{"compound": "1T-vanadium diselenide", "method": "MN15-L", "DOS within ~0.2 eV of E_F [states/eV per atom]": 0.462, "average band velocity magnitude at E_F [10⁵ m/s]": 1.835, "spin polarisation in the vicinity of the Fermi level [%]": 82.09, "highest spin magnetic moment among all atomic sites [Bohr magnetons]": 1.608}
{"compound": "hexagonal LuAlSn", "space_group": "P6̄m2", "method": "DFT (PBEsol)", "DOS within ~0.2 eV of E_F [states/eV per atom]": 0.576, "single-crystal elastic constant C11 [GPa]": 75.85, "single-crystal elastic constant C12 [GPa]": 79.46, "single-crystal elastic constant C13 [GPa]": 55.75, "single-crystal elastic constant C33 [GPa]": 100.1, "single-crystal elastic constant C44 [GPa]": 50.81}
{"compound": "orthorhombic CrMn₃Ni₂", "space_group": "Amm2", "system": "under biaxial strain of +2.4% in the (001) plane", "method": "DFT (r2SCAN)", "DOS within ~0.2 eV of E_F [states/eV per atom]": 1.332, "mean in-plane stress (negative in compression) [GPa]": 9.927}
{"compound": "hexagonal U₂NiAgSn₂", "space_group": "P6̄m2", "method": "r2SCAN+SOC", "DOS within ~0.2 eV of E_F [states/eV per atom]": 1.066, "highest spin magnetic moment among all atomic sites [Bohr magnetons]": 2.612, "magnitude of the largest atomic orbital magnetic moment [Bohr magnetons]": 1.063}
{"compound": "monoclinic RhCu₅", "space_group": "C2/m", "method": "AM05", "DOS within ~0.2 eV of E_F [states/eV per atom]": 0.505}
{"compound": "trigonal Hf₂TiTe₆", "space_group": "P3̄m1", "system": "under biaxial strain of +2% in the (0001) plane", "method": "HSE12s+SOC", "DOS within ~0.2 eV of E_F [states/eV per atom]": 0.201}
{"compound": "W2RuNi", "space_group": "Pmm2", "method": "revTPSS", "remark": "doubtful: the average over energy may be far from the value at the Fermi level itself, and can even change the other way", "DOS within ~0.2 eV of E_F [states/eV per atom]": 0.910}
{"compound": "tetragonal Ag₇Ni₂", "space_group": "I4/mmm", "system": "initial space group I4/mmm", "method": "SOGGA11", "DOS within ~0.2 eV of E_F [states/eV per atom]": 0.725}
{"compound": "tetragonal Rh₂Cu₃", "space_group": "I4/mmm", "system": "at p = 16 GPa", "method": "DFT (PBEsol)", "DOS within ~0.2 eV of E_F [states/eV per atom]": 1.310, "spin polarisation in the vicinity of the Fermi level [%]": -1.71, "highest spin magnetic moment among all atomic sites [Bohr magnetons]": 0.049}
{"compound": "monoclinic NbPtGe", "space_group": "P2₁/m", "method": "DFT (r2SCAN)", "DOS within ~0.2 eV of E_F [states/eV per atom]": 0.401, "G_VRH [GPa]": 71.72, "Young's modulus E in the Hill approximation [GPa]": 190.8, "Poisson's ratio (Hill)": 0.330, "isotropic aggregate V_P [km/s]": 4.786, "transverse elastic wave velocity in the polycrystal [km/s]": 2.411}
{"compound": "monoclinic Mo₂TaS₆", "space_group": "C2/m", "method": "DFT (r2SCAN)", "DOS within ~0.2 eV of E_F [states/eV per atom]": 0.167}
{"compound": "tetragonal YPdGa₂Al₄", "space_group": "P4/mmm", "method": "DFT (LDA)", "DOS within ~0.2 eV of E_F [states/eV per atom]": 0.187}
{"compound": "orthorhombic Hf₄Fe₃Rh", "space_group": "Pmmm", "method": "DFT (LDA)", "DOS within ~0.2 eV of E_F [states/eV per atom]": 0.733, "spin polarisation in the vicinity of the Fermi level [%]": 27.30, "highest spin magnetic moment among all atomic sites [Bohr magnetons]": 0.351}
{"compound": "L12 CrPt₃", "space_group": "Pm3̄m", "system": "biaxially strained by +2.25% in the (110) plane, cell otherwise fixed", "method": "DFT (r2SCAN)", "DOS within ~0.2 eV of E_F [states/eV per atom]": 1.335, "average band velocity magnitude at E_F [10⁵ m/s]": 3.001, "spin polarisation in the vicinity of the Fermi level [%]": 49.06, "highest spin magnetic moment among all atomic sites [Bohr magnetons]": 3.286, "mean in-plane stress (negative in compression) [GPa]": 10.54, "experiment": "unstrained CrPt3 (Pm-3m): ordered moment = 2.22 μB (for Cr, 300 K, ordered alloy)"}
{"compound": "tetragonal Hf₂ZrCo₃", "space_group": "P4/mmm", "method": "hybrid DFT (HSE06)", "DOS within ~0.2 eV of E_F [states/eV per atom]": 0.301, "spin polarisation in the vicinity of the Fermi level [%]": 47.44}
{"compound": "tetragonal Ti₄WZn₃", "space_group": "P4/mmm", "method": "hybrid DFT (HSE06)", "DOS within ~0.2 eV of E_F [states/eV per atom]": 0.488}